Calculated properties

According to r2SCAN+rVV10, triclinic RhVS<sub>4</sub> (space group #1) (remark: the magnetic order is undecided) has a net magnetisation of 1.03 μB per formula unit. At the r2SCAN level, Lu4Ni3O9 (space group C2/m) shows a total spin moment per formula unit of 0.00 μB. According to r2SCAN+rVV10, CsRh2As2 (space group I4/mmm) has a magnetic moment of 0.00 μB/formula unit. At the HSE06 level, MnGaGe (space group I4/mmm) shows a net moment of 3.08 μB/formula unit. According to optPBE-vdW, monoclinic Cu<sub>8</sub>Ti<sub>3</sub> (space group #12) (remark: another spin order may be lower) has a net magnetic moment of 0.84 μB per formula unit. According to HSE06, tetragonal Cu<sub>2</sub>SiP<sub>2</sub> (space group #122) has a net moment of 0.00 μB/formula unit. At the r2SCAN level, Cl1 Er1 O3 Ra2 (space group P4/nmm, tetragonal) (remark: 4f moments left out) shows a magnetic moment of 0.00 μB/formula unit. At the PBE+U level, Ba2MnB6O12 (space group R-3) shows a total magnetic moment of 5.00 μB per formula unit. According to r2SCAN+rVV10, tetragonal Cs<sub>3</sub>Ca<sub>2</sub>F<sub>7</sub> (space group #139) has a net moment of 0.00 μB/formula unit. According to PBEsol, monoclinic Zn<sub>2</sub>WCu<sub>12</sub> (space group #12) has a magnetic moment per formula unit of 0.38 μB. At the PBEsol level, rhombohedral Ni<sub>3</sub>CdSnS<sub>2</sub> (space group #166) shows a magnetic moment of 0.00 μB/formula unit. At the r2SCAN+rVV10 level, tetragonal ThSiO<sub>4</sub> (space group #141) shows a net moment per formula unit of 0.00 μB.